Simulation summary

Task: estimate the DFT (r2SCAN) result for Zr4C3As in P63/mmc.
Answer: states at the Fermi level 0.23 per eV per atom

Q: What does DFT (r2SCAN) give for orthorhombic Y₆SnS₄ in Cmcm?
A: The states at the Fermi level is 0.41 per eV per atom.

Q: What does DFT (r2SCAN) give for tetragonal Ir₂InGa₂ in P4/mbm?
A: The states at the Fermi level is 0.25 per eV per atom.

Q: What does DFT (r2SCAN) give for tetragonal HfCu₂ in I4/mmm?
A: The states at the Fermi level is 0.47 per eV per atom.

Q: What does DFT (r2SCAN) give for monoclinic Ru₂GeP in P2₁/c?
A: The states at the Fermi level is 0.28 per eV per atom.

Q: What does DFT (r2SCAN) give for monoclinic Co₂Ni₃Pt₄ in C2/m?
A: The states at the Fermi level is 0.76 per eV per atom.

Task: estimate the DFT (r2SCAN) result for Zr2Ni6Zn in C2/m.
Answer: states at the Fermi level 0.61 per eV per atom

Task: estimate the DFT (r2SCAN) result for orthorhombic MnRh₄Ir in Cmmm.
Answer: states at the Fermi level 0.95 per eV per atom

Task: estimate the DFT (r2SCAN) result for Ca2CuRhN2 in Pmmm.
Answer: states at the Fermi level 0.39 per eV per atom

Task: estimate the DFT (r2SCAN) result for monoclinic Y₄Mg₇Ge₆ in C2/m.
Answer: states at the Fermi level 0.31 per eV per atom

Task: estimate the DFT (r2SCAN) result for tetragonal Cu₂InSnS₄ in I-42m.
Answer: states at the Fermi level 0.38 per eV per atom

Q: What does DFT (r2SCAN) give for cubic MgNiPdZn in F-43m?
A: The states at the Fermi level is 0.45 per eV per atom.

Q: What does DFT (r2SCAN) give for tetragonal La₅Ni₂Cu in I4/mcm?
A: The states at the Fermi level is 0.87 per eV per atom.

Q: What does DFT (r2SCAN) give for tetragonal Zr₂NbPd₉ in P4/mmm?
A: The states at the Fermi level is 0.49 per eV per atom.

Q: What does DFT (r2SCAN) give for tetragonal Y₂RuGa₈ in P4/mmm?
A: The states at the Fermi level is 0.27 per eV per atom.

Task: estimate the r²SCAN+rVV10 result for Ba4CaLa3Te8 in R-3m.
Answer: states at the Fermi level 0.42 per eV per atom